Calculated properties

Q: What does DFT (r2SCAN) give for KNaFeO(PO₄) in Pbcm?
A: The cell volume is 571.0 Å³ and the number of formula units Z is 4.